When MnCo3 in P63/mmc, No. 194 is calculated with SevenNet-0 (machine-learned potential) (remark: doubtful: it relaxed to a cell whose proportions differ from the given one's by over 8%), the ΔH_f is -0.01 eV/atom.